## Zr$_{4}$CuGe (#124)
DFT-r2SCAN results
resistivity times mean free path along worst axis: 19.6 ×10⁻¹⁶ Ω m²

## ordered BaTe$_{0.5}$Se$_{0.5}$ (#166), light: 405, lifetime: 1, gap: HSE06, bands: semilocal
AMSET (on r2SCAN's bands) results
mobility of electrons in the cell: 24.0 cm²/(V s)
mobility of holes in the cell: 12.8 cm²/(V s)

## Mg$_{3}$Sn(CO$_{3}$)$_{4}$ (#155), electrons as charge carriers
HSE06+SOC results
highest power factor over relaxation time (300 K): 6.1 ×10¹⁰ W/(m K² s)
highest power factor over relaxation time (600 K): 14 ×10¹⁰ W/(m K² s)
highest power factor over relaxation time (900 K): 19 ×10¹⁰ W/(m K² s)

## Ca$_{2}$CuAg(001) slab (#38)
DFT-r2SCAN results
surface energy: 0.53 J/m2